gallium antimonide [Pm-3m]; PBEsol; volume of the unit cell 44.19 Å³; number of formula units Z 1
HfPtS4 [C2/m]; r2SCAN+D3(BJ); volume of the unit cell 246.7 Å³; number of atoms in the cell 12
tetragonal lead tin fluoride; r2SCAN; volume of the unit cell (Z = 2) 195.1 Å³
Nb10Ge7 [P-31m]; r2SCAN; volume of the unit cell 284.6 Å³; number of atoms in the cell 17; volume per atom 16.74 Å³
La2Ir4GeSi3 [P-4m2]; PBEsol; volume of the unit cell 175.4 Å³; number of formula units Z 1; volume per atom 17.54 Å³
Hg3SeTe2 [Cc]; r2SCAN; volume of the unit cell 804.4 Å³; number of formula units Z 4; volume per atom 33.52 Å³
NaTlPu2Cl8 [P2/m]; r2SCAN+U; volume of the unit cell (12 atoms) 382.7 Å³
TaNbRu4Co2 [I4/mmm]; SevenNet-0 (machine-learned potential); volume of the unit cell 223.9 Å³; number of formula units Z 2; volume per atom 14.00 Å³
WNbSi2 [Immm]; PET-OMat-S (machine-learned potential); volume of the unit cell (8 atoms) 122.3 Å³; volume per atom 15.29 Å³
Zr5As3S [P63/mcm]; r2SCAN; volume of the unit cell (18 atoms) 333.7 Å³
ZrSi2 [Cmcm]; r2SCAN; volume of the unit cell 201.0 Å³; number of formula units Z 4; volume per atom 16.75 Å³
BaAl2HfO6 [P4/mmm]; PBEsol; volume of the unit cell 103.2 Å³; number of formula units Z 1